Within HSE06 with spin–orbit coupling, p-type conduction in cubic In2Ge2O7 is found to have an absolute Seebeck coefficient S(T = 600 K) at doping level N = 1e+18 cm⁻³ of 851 μV K⁻¹, an absolute Seebeck coefficient S(T = 600 K) at doping level N = 1e+19 cm⁻³ of 653 μV K⁻¹, an absolute Seebeck coefficient S(T = 600 K) at doping level N = 1e+20 cm⁻³ of 454 μV K⁻¹ and an absolute Seebeck coefficient S(T = 600 K) at doping level N = 1e+21 cm⁻³ of 254 μV K⁻¹.
TaWB2 in Pmc21, no. 26 was studied in r²SCAN, where its orbital-resolved DOS at EF for Ta 5d (eV⁻¹ per Ta atom) equals 0.53, its orbital-resolved DOS at EF for W 5d (eV⁻¹ per W atom) equals 0.65 and its orbital-resolved DOS at EF for B 2p (eV⁻¹ per B atom) equals 0.095.
Mo on the Te site in ZnMoTeO6 in P21212, no. 18 (growth conditions giving the lowest defect formation energy) was studied in r2SCAN+rVV10 with HSE06 band edges (remark: further charges may be stable), where its defect formation energy at mid-gap equals 1.71 eV.
C6H6AgNO4 in P21/c, no. 14 was studied in r2SCAN+rVV10, where its mean Bader atomic volume of silver equals 18.6 Å3, its mean Bader atomic volume of carbon equals 8.8 Å3, its mean Bader atomic volume of oxygen equals 15.6 Å3, its mean Bader atomic volume of nitrogen equals 9.0 Å3 and its mean Bader atomic volume of hydrogen equals 4.3 Å3.
Within r²SCAN, V5Mo4Cr in P4/mmm, no. 123 is found to have a bare intraband plasma frequency ħω_p of 6.57 eV, a minimum principal-axis bare plasma energy ħω_p,min of 5.59 eV, a lowest bulk plasmon energy of 11.21 eV, a solar absorptance αs (opaque) of 34 %, a VLT (10 nm film) of 14 % and a width of the energy range where the principal components of Re ε differ in sign of 0.00 eV.
Within PBEsol, Co11PbSi4 in Pm-3m, no. 221 is found to have a ΔHf of -0.09 eV atom⁻¹.
Within r2SCAN+rVV10, CsPu2Cl5 in Immm, no. 71 is found to have a shortest Pu–Cl bond length of 2.84 Å and a shortest Cs–Cl bond length of 3.58 Å.
an ε1-Cu3Ge(001) slab in Pmmn, no. 59 (thickness t = 4.5 Å) was studied in r²SCAN, where its electron work function equals 4.71 eV. Experiment gives Cu3Ge (Pmmn) a work function of 4.47 eV (epitaxial film on sapphire, average value, Kelvin probe force microscopy).
Y5Ag2 in C2/c was studied in r²SCAN, where its orbital-resolved DOS at EF for Y 4d (eV⁻¹ per Y atom) equals 0.86 and its orbital-resolved DOS at EF for Ag 4d (eV⁻¹ per Ag atom) equals 0.040.
PdAu2Sn3 in R-3c was studied in r²SCAN, where its bare intraband plasma frequency ħω_p equals 6.57 eV, its minimum principal-axis bare plasma energy ħω_p,min equals 6.26 eV, its lowest bulk plasmon energy equals 12.13 eV, its LSPR quality factor −ε′/ε″ (λ = 633 nm) equals 0.87, its solar absorptance αs (opaque) equals 25 % and its VLT (10 nm film) equals 20 %.
Within r²SCAN, Zr4Ag5 in I4/mmm, no. 139 is found to have an interstitial electron count per f.u. of 0.24.
Within HSE06 with spin–orbit coupling, Ag2HgSnSeS3 in Cm, no. 8 is found to have a Seebeck coefficient α at 600 K without doping of -474 μV K⁻¹ and a Seebeck coefficient α at 900 K without doping of -317 μV K⁻¹.
TiIrGe in Ima2, no. 46 was studied in r²SCAN, where its spin contribution to the total magnetic moment with SOC equals 0.44 μB per formula unit.
Cu at the Si position in 3C-SiC in F-43m, no. 216 was studied in r2SCAN with HSE06 band edges, where its emission bandwidth at room temperature for hole capture by a center of charge -1 equals 0.33 eV.
rock-salt MgS (300 K) was studied in r²SCAN, where its phonon thermal conductivity equals 17 W m-1 K-1, its κ_lat without phonon-isotope scattering equals 18 W m-1 K-1, its lattice thermal conductivity at a grain size of 100 nm equals 11 W m-1 K-1, its thermal diffusivity of the lattice equals 8.0 mm²/s, its heat capacity at constant volume (Cv) equals 2.12 MJ/(m³ K) and its anharmonic phonon linewidth as a percentage of phonon frequency (weighted by heat capacity) equals 1.3.
Within r2SCAN with spin–orbit coupling, CB electrons in NaCuO in I4/mmm, no. 139 is found to have a largest ratio of power factor to scattering time at room temperature of 12 ×10¹⁰ W/(m K² s), a largest ratio of power factor to scattering time at 600 K of 30 ×10¹⁰ W/(m K² s) and a largest ratio of power factor to scattering time at 900 K of 43 ×10¹⁰ W/(m K² s).
Within r²SCAN, LiPd2Sn in Fm-3m, no. 225 (remark: metallic, and in good metals electrons carry most of the heat) is found to have a B/G ratio of 4.40, a P-wave velocity VP of 4.17 km/s, a transverse acoustic velocity of 1.74 km/s, an average elastic wave velocity vm of 1.97 km/s, a θD of 235 K and a theoretical minimum κL of 0.68 W m-1 K-1.
Mg8Ga2Si in C2/m, no. 12 was studied in r²SCAN, where its average partial charge on magnesium by Bader partitioning equals 1.35 e, its average partial charge on gallium by Bader partitioning equals -3.69 e and its average partial charge on silicon by Bader partitioning equals -3.43 e.
LuZn3N3 in P63/mmc, no. 194 was studied in r²SCAN, where its energy above the ground-state hull equals 0.0 meV per atom, its atomization energy per atom equals 3.95 eV atom⁻¹ and its theoretical density equals 8.19 g/cm^3.
Within DD-RSH-CAM, K at the Ba position in BaMg5Bi4 in P-3m1, no. 164 is found to have a (0/1−) acceptor level above the valence band of 0.00 eV and a (0/1−) acceptor level below the conduction band of 0.56 eV.
Hf at the Ge position in amorphous Ge33.33O66.67 (mean across sites) was studied in r²SCAN (remark: the same calculation in HSE06 failed its lab check; a learned potential made the glass), where its (1+/0) donor level above the valence band equals 0.12 eV.
Within r²SCAN, TaCoIrZn in F-43m, no. 216 is found to have a bare intraband plasma frequency ħω_p of 3.00 eV, a lowest bulk plasmon energy of 16.21 eV, a solar absorptance αs (opaque) of 51 %, a VLT (10 nm film) of 20 % and an average interband ε₂ between 800 and 2500 nm of 21.
Within r²SCAN, the dilute limit of Mn doping in hcp Ru in P63/mmc, no. 194 (remark: it replaces Ru) is found to have a heat of solution ΔH_sol from the pure element of 0.04 eV, a solution energy at the solubility limit of 0.29 eV, a solute-induced volume change of -0.3 Å³ per solute atom and a solute magnetic moment of 3.2 Bohr magnetons.
CuMgRhO4 in Imma (at 300 K) was studied in r²SCAN, where its median mean free path (MFP) of heat-conducting phonons equals 130 nm, its median speed of heat-carrying phonons equals 3.6 km/s and its median relaxation time of heat-carrying phonons equals 33 ps.